ZrPd7 (space group Fm-3m) by r²SCAN → N(E$_F$) 0.62 per eV per atom
ordered MgIn$_{0.8}$Al$_{0.2}$ (space group P4/mmm, No. 123) by r²SCAN → N(E$_F$) 0.38 per eV per atom
CdBiSb (space group P1) by r²SCAN+rVV10 → N(E$_F$) 0.37 per eV per atom
LaNi6Cu6 (space group Immm) by r²SCAN → N(E$_F$) 0.58 per eV per atom
SrPtAl$_4$ (space group Cmcm, No. 63) by r²SCAN → N(E$_F$) 0.28 per eV per atom
TiAu$_9$ (space group C2/m, No. 12) by r²SCAN → N(E$_F$) 0.42 per eV per atom
orthorhombic VIr by r²SCAN → N(E$_F$) 0.40 per eV per atom
Y$_4$RhTe$_2$Se (space group P2/m, No. 10) by r²SCAN+rVV10 → N(E$_F$) 0.60 per eV per atom
WMoNiRu (space group Pmmm, No. 47) by r²SCAN → N(E$_F$) 0.61 per eV per atom
ZrNbPt$_4$ (space group C2/m, No. 12) by r²SCAN → N(E$_F$) 0.30 per eV per atom
La5CoPb3 (space group P63/mcm) by r²SCAN → N(E$_F$) 0.47 per eV per atom
BaCaNi$_3$Ge$_2$ (space group Pmma, No. 51) by r²SCAN → N(E$_F$) 0.54 per eV per atom
ScFe4P12 (space group Im-3) by r²SCAN → N(E$_F$) 0.37 per eV per atom
ThCr$_2$B$_6$ (space group Immm, No. 71) by r²SCAN → N(E$_F$) 0.29 per eV per atom
Fe$_2$Co (space group Cmcm, No. 63) by r²SCAN → N(E$_F$) 0.35 per eV per atom
YRh2Au (space group P4/mmm) by r²SCAN → N(E$_F$) 0.77 per eV per atom
NiPt (space group P2/m, No. 10) by r²SCAN → N(E$_F$) 0.67 per eV per atom
Y$_2$PdPt$_4$Si$_3$ (space group P-4m2, No. 115) by r²SCAN → N(E$_F$) 0.50 per eV per atom
Sr2Ag4Ga3Ge (space group P-4m2) by r²SCAN → N(E$_F$) 0.41 per eV per atom
CrTiN$_2$ (space group R-3m, No. 166) by r²SCAN → N(E$_F$) 0.25 per eV per atom
BaSr5Au3 (space group P2/m) by r²SCAN → N(E$_F$) 0.57 per eV per atom
La5RuAg (space group C2/c) by r²SCAN → N(E$_F$) 0.91 per eV per atom
MgZr$_6$Rh$_5$ (space group Immm, No. 71) by r²SCAN → N(E$_F$) 0.65 per eV per atom
Hf3Mn2Ga6 (space group Pmmn) by r²SCAN → N(E$_F$) 0.49 per eV per atom
Pd$_4$AuSb (space group C2/m, No. 12) by r²SCAN → N(E$_F$) 0.41 per eV per atom
NbMo5 (space group C2/m) by r²SCAN → N(E$_F$) 0.50 per eV per atom
Nb$_{12}$PtSn$_3$ (space group Pmmm, No. 47) by r²SCAN → N(E$_F$) 1.06 per eV per atom
Nb$_4$Ga$_2$C (space group Fd-3m, No. 227) by r²SCAN → N(E$_F$) 0.32 per eV per atom
LaAu (space group Pnma, No. 62) by r²SCAN → N(E$_F$) 0.72 per eV per atom
Ca3Au3Sn (space group C2/m) by r²SCAN → N(E$_F$) 0.47 per eV per atom
SrCuAu$_4$In$_2$ (space group R-3m, No. 166) by r²SCAN → N(E$_F$) 0.34 per eV per atom
Ti$_3$Ni$_5$ (space group Ibam, No. 72) by r²SCAN → N(E$_F$) 0.59 per eV per atom